Calculations on TaMoO₄ (Cmmm, No. 65) with r²SCAN+U yield a field gradient Vzz (Ta) of -30.8 ×10²¹ V/m², a field gradient's asymmetry (Ta) of 0.92, a quadrupole coupling size (Ta) of 2361 MHz, a highest NQR line (Ta) of 460 MHz, a field gradient Vzz (Mo) of 4.88 ×10²¹ V/m² and a field gradient's asymmetry (Mo) of 0.07.
Calculations on Na3Pu2VSe6 (C2/m) with r²SCAN yield a field gradient Vzz (V) of 1.16 ×10²¹ V/m², a field gradient's asymmetry (V) of 0.30, a quadrupole coupling size (V) of 1.46 MHz and a highest NQR line (V) of 0.309 MHz.
With r²SCAN, we obtain for Co₂Ni₃Pd (R3̄m, No. 166) a field gradient Vzz (Ni) of -0.78 ×10²¹ V/m², a field gradient's asymmetry (Ni) of 0.99, a quadrupole coupling size (Ni) of 3.07 MHz, a highest NQR line (Ni) of 1.77 MHz, a field gradient Vzz (Pd) of -0.15 ×10²¹ V/m² and a field gradient's asymmetry (Pd) of 0.00.
Calculations on La₄AmN₅ (I4, No. 79) with r²SCAN yield a field gradient Vzz (La) of -5.06 ×10²¹ V/m², a field gradient's asymmetry (La) of 0.80, a quadrupole coupling size (La) of 25.2 MHz and a highest NQR line (La) of 5.03 MHz.
With r²SCAN, we obtain for RbRa₄F₁₀ (I4/mmm, No. 139) a field gradient Vzz (Rb) of -1.90 ×10²¹ V/m², a field gradient's asymmetry (Rb) of 0.00, a quadrupole coupling size (Rb) of 6.12 MHz and a highest NQR line (Rb) of 3.06 MHz.
With r²SCAN, we obtain for Ca₃La₂Si₄ (Pnma, No. 62) a field gradient Vzz (La) of 13.2 ×10²¹ V/m², a field gradient's asymmetry (La) of 0.11, a quadrupole coupling size (La) of 65.8 MHz and a highest NQR line (La) of 14.1 MHz.
Calculations on AgPdAsO₆ (P3̄1c, No. 163) with r²SCAN yield a field gradient Vzz (Ag) of 0.83 ×10²¹ V/m², a field gradient's asymmetry (Ag) of 0.00, a field gradient Vzz (As) of 2.60 ×10²¹ V/m², a field gradient's asymmetry (As) of 0.00, a quadrupole coupling size (As) of 19.6 MHz and a highest NQR line (As) of 9.79 MHz.
Calculations on Y₆PtSn₂ (P6̄2m, No. 189) with r²SCAN yield a field gradient Vzz (Sn) of 7.96 ×10²¹ V/m² and a field gradient's asymmetry (Sn) of 0.00.
Calculations on YCoRu (Imma, No. 74) with r²SCAN yield a field gradient Vzz (Ru) of -2.65 ×10²¹ V/m², a field gradient's asymmetry (Ru) of 0.13, a quadrupole coupling size (Ru) of 29.4 MHz and a highest NQR line (Ru) of 8.80 MHz.
With r²SCAN, we obtain for Cu₂PdGeSe₄ (I4̄2m, No. 121) a field gradient Vzz (Cu) of -0.86 ×10²¹ V/m², a field gradient's asymmetry (Cu) of 0.00, a quadrupole coupling size (Cu) of 4.55 MHz, a highest NQR line (Cu) of 2.27 MHz, a field gradient Vzz (Ge) of -0.94 ×10²¹ V/m² and a field gradient's asymmetry (Ge) of 0.00.
Calculations on Li₂Mg₃NpS₆ (C2/m, No. 12) with r²SCAN yield a field gradient Vzz (Li) of 0.008 ×10²¹ V/m², a field gradient's asymmetry (Li) of 0.41, a quadrupole coupling size (Li) of 0.0073 MHz and a highest NQR line (Li) of 0.0038 MHz.
With r²SCAN, we obtain for ScPt₅Sb (P4/mmm, No. 123) a field gradient Vzz (Sc) of -0.53 ×10²¹ V/m², a field gradient's asymmetry (Sc) of 0.00, a quadrupole coupling size (Sc) of 2.81 MHz, a highest NQR line (Sc) of 0.601 MHz, a field gradient Vzz (Sb) of -0.77 ×10²¹ V/m² and a field gradient's asymmetry (Sb) of 0.00.
With r²SCAN, we obtain for La₈Rh₂C (C2/m, No. 12) a field gradient Vzz (Rh) of -9.29 ×10²¹ V/m², a field gradient's asymmetry (Rh) of 0.78, a field gradient Vzz (C) of -0.18 ×10²¹ V/m² and a field gradient's asymmetry (C) of 0.85.
With r²SCAN, we obtain for Pb₂ZrTiO₆ (I4mm, No. 107) a field gradient Vzz (Ti) of 0.074 ×10²¹ V/m², a field gradient's asymmetry (Ti) of 0.00, a quadrupole coupling size (Ti) of 0.443 MHz and a highest NQR line (Ti) of 0.095 MHz.
With r²SCAN, we obtain for CsOCN (Ima2, No. 46) a field gradient Vzz (Cs) of -3.70 ×10²¹ V/m², a field gradient's asymmetry (Cs) of 0.90, a quadrupole coupling size (Cs) of 0.307 MHz, a highest NQR line (Cs) of 0.060 MHz, a field gradient Vzz (C) of -2.96 ×10²¹ V/m² and a field gradient's asymmetry (C) of 0.03.
Calculations on SrYbF₅ (C2/c, No. 15) with r²SCAN yield a field gradient Vzz (Sr) of 3.98 ×10²¹ V/m², a field gradient's asymmetry (Sr) of 0.35, a quadrupole coupling size (Sr) of 29.4 MHz and a highest NQR line (Sr) of 4.85 MHz.
With r²SCAN, we obtain for K₂TiSi₆O₁₅ (Cc, No. 9) a field gradient Vzz (Ti) of -0.84 ×10²¹ V/m², a field gradient's asymmetry (Ti) of 0.51, a quadrupole coupling size (Ti) of 5.04 MHz and a highest NQR line (Ti) of 1.05 MHz.
Calculations on SrPt₂AlGe (P4/nmm, No. 129) with r²SCAN yield a field gradient Vzz (Sr) of 1.29 ×10²¹ V/m², a field gradient's asymmetry (Sr) of 0.00, a quadrupole coupling size (Sr) of 9.53 MHz, a highest NQR line (Sr) of 1.59 MHz, a field gradient Vzz (Al) of -0.80 ×10²¹ V/m² and a field gradient's asymmetry (Al) of 0.00.
With r²SCAN+rVV10, we obtain for anti-PbO-type CoSe a field gradient Vzz (Co) of 2.48 ×10²¹ V/m², a field gradient's asymmetry (Co) of 0.33, a quadrupole coupling size (Co) of 25.2 MHz, a highest NQR line (Co) of 5.34 MHz, a field gradient Vzz (Se) of -6.74 ×10²¹ V/m² and a field gradient's asymmetry (Se) of 0.08.
Calculations on Y₂Co₃Ni (R3̄m, No. 166) with r²SCAN yield a field gradient Vzz (Ni) of -4.95 ×10²¹ V/m², a field gradient's asymmetry (Ni) of 0.00, a quadrupole coupling size (Ni) of 19.4 MHz and a highest NQR line (Ni) of 9.70 MHz.
With r²SCAN, we obtain for U₃ZrC₄ (P2/c, No. 13) a field gradient Vzz (Zr) of 1.85 ×10²¹ V/m², a field gradient's asymmetry (Zr) of 0.07, a quadrupole coupling size (Zr) of 7.86 MHz and a highest NQR line (Zr) of 2.36 MHz.
With r²SCAN+U, we obtain for Rb₄NaCe₃O₈ (R3̄m, No. 166) a field gradient Vzz (Na) of 1.01 ×10²¹ V/m², a field gradient's asymmetry (Na) of 0.00, a quadrupole coupling size (Na) of 2.54 MHz and a highest NQR line (Na) of 1.27 MHz.
With r²SCAN, we obtain for YRh3O6 (Cmmm) a field gradient Vzz (Y) of 13.3 ×10²¹ V/m² and a field gradient's asymmetry (Y) of 0.61.
With r²SCAN, we obtain for Ti₅WZn₄ (P4/mmm, No. 123) a field gradient Vzz (W) of 24.7 ×10²¹ V/m² and a field gradient's asymmetry (W) of 0.12.
With r²SCAN+rVV10, we obtain for InSnSbSe (R3m) a field gradient Vzz (Sb) of -10.8 ×10²¹ V/m², a field gradient's asymmetry (Sb) of 0.00, a quadrupole coupling size (Sb) of 142 MHz, a highest NQR line (Sb) of 42.5 MHz, a field gradient Vzz (Se) of -2.29 ×10²¹ V/m² and a field gradient's asymmetry (Se) of 0.00.
With r²SCAN, we obtain for Ca2ScRh7P3 (I-4m2) a field gradient Vzz (Ca) of -1.21 ×10²¹ V/m², a field gradient's asymmetry (Ca) of 0.14, a quadrupole coupling size (Ca) of 1.19 MHz, a highest NQR line (Ca) of 0.255 MHz, a field gradient Vzz (Sc) of -0.70 ×10²¹ V/m² and a field gradient's asymmetry (Sc) of 0.00.
Calculations on ordered LaGe₀.₅Si₀.₅ (C2/m, No. 12) with r²SCAN yield a field gradient Vzz (Ge) of -10.5 ×10²¹ V/m², a field gradient's asymmetry (Ge) of 0.54, a quadrupole coupling size (Ge) of 49.6 MHz, a highest NQR line (Ge) of 8.06 MHz, a field gradient Vzz (Si) of -3.62 ×10²¹ V/m² and a field gradient's asymmetry (Si) of 0.67.
With r²SCAN, we obtain for CaNi3Ge2 (P63/mmc) a field gradient Vzz (Ca) of -1.12 ×10²¹ V/m², a field gradient's asymmetry (Ca) of 0.00, a quadrupole coupling size (Ca) of 1.11 MHz, a highest NQR line (Ca) of 0.238 MHz, a field gradient Vzz (Ge) of 3.38 ×10²¹ V/m² and a field gradient's asymmetry (Ge) of 0.00.
Calculations on HfCoSn (P6̄2m, No. 189) with r²SCAN yield a field gradient Vzz (Hf) of 8.81 ×10²¹ V/m², a field gradient's asymmetry (Hf) of 0.65, a quadrupole coupling size (Hf) of 718 MHz, a highest NQR line (Hf) of 147 MHz, a field gradient Vzz (Sn) of -4.36 ×10²¹ V/m² and a field gradient's asymmetry (Sn) of 0.50.
Calculations on Pt₈Ge₂B (C2/m, No. 12) with r²SCAN yield a field gradient Vzz (Ge) of 10.3 ×10²¹ V/m², a field gradient's asymmetry (Ge) of 0.70, a quadrupole coupling size (Ge) of 48.6 MHz, a highest NQR line (Ge) of 7.77 MHz, a field gradient Vzz (B) of -1.12 ×10²¹ V/m² and a field gradient's asymmetry (B) of 0.84.
With r²SCAN, we obtain for Ti2CuSi4 (Cmcm) a field gradient Vzz (Cu) of 1.29 ×10²¹ V/m², a field gradient's asymmetry (Cu) of 0.06, a quadrupole coupling size (Cu) of 6.87 MHz and a highest NQR line (Cu) of 3.44 MHz.
With r²SCAN, we obtain for Ti₂CoNi (P4/mmm, No. 123) a field gradient Vzz (Ti) of -0.50 ×10²¹ V/m², a field gradient's asymmetry (Ti) of 0.28, a quadrupole coupling size (Ti) of 3.00 MHz, a highest NQR line (Ti) of 0.638 MHz, a field gradient Vzz (Co) of -1.31 ×10²¹ V/m² and a field gradient's asymmetry (Co) of 0.52.